PBE+D3(BJ) predicts that Ti$_{2}$P$_{2}$As$_{3}$Br$_{3}$ (Cm) has a unit cell volume (Z = 2) of 437.5 Å³.
r2SCAN+rVV10 predicts that Ir$_{4}$SiGe$_{3}$ (Cm) has a cell volume (16 atoms) of 252.1 Å³.
PET-MAD-S 1.6 (machine-learned potential) predicts that SiIn (I$\bar{4}$m2) has a unit cell volume (4 atoms) of 84.42 Å³.
GGA-PBE predicts that rock salt GaTe (Fm$\bar{3}$m) has a conventional cell volume of 205.4 Å³, a number of formula units Z of 4 and a volume per atom of 25.68 Å³.